tetragonal AgZn2InSe4 (space group I-42m); r2SCAN; E_form: -0.7 eV per atom